DFT results

| compound | symmetry | theory | result |
|---|---|---|---|
| MnCoSi | P-62m | GGA-PBEsol | electron-phonon mass enhancement parameter λ of minority-spin carriers 0.71; λ$_{tr}$ (minority spin) 0.73 |
| NiBi2 | C2/m | r²SCAN | electron–phonon coupling constant λ 0.52; percentage of the electron-phonon coupling constant λ from the three lowest branches 27 %; critical temperature for superconductivity 0.74 K; T$_{c}$ (anisotropic) 0.84 K; superconducting transition temperature from the McMillan formula 0.85 K; Allen–Dynes T$_{c}$ 0.86 K |
| SrPd | Cmcm | r²SCAN | electron–phonon coupling constant λ 0.11; percentage of the electron-phonon coupling constant λ from the three lowest branches 37 %; critical temperature for superconductivity 0.00 K; T$_{c}$ (anisotropic) 0.00 K; renormalized Sommerfeld coefficient γ$_{0}$(1 + λ$_{ep}$) 1.4 mJ/(K² mol of formula units); density of states at the Fermi level for both spins 0.26 per eV per atom |
| HfTiN2 | P4/mmm | r²SCAN | electron–phonon coupling constant λ 1.03; percentage of the electron-phonon coupling constant λ from the three lowest branches 49 %; critical temperature for superconductivity 16 K; T$_{c}$ (anisotropic) 18 K; superconducting transition temperature from the McMillan formula 17 K; Allen–Dynes T$_{c}$ 18 K |